{"formula": "Li2AgAsSeS3", "sg": "Cm, #8", "xc": "PET-MAD-S 1.6 (machine-learned potential)", "volume of the conventional unit cell (Z = 2) [Å³]": 345.6}
{"formula": "ordered Ba0.25Sr0.75S", "sg": "Pm-3m, #221", "xc": "DFT (PBE)", "volume of the conventional unit cell (8 atoms) [Å³]": 235.1}
{"formula": "InAl2PAs2", "sg": "I-4m2, #119", "xc": "PET-OMat-S (machine-learned potential)", "volume of the conventional unit cell [Å³]": 292.4, "number of atoms in the cell": 12}
{"formula": "diamond-cubic Ge", "xc": "DFT (PBE)", "volume of the conventional unit cell [Å³]": 191.3, "number of atoms in the cell": 8}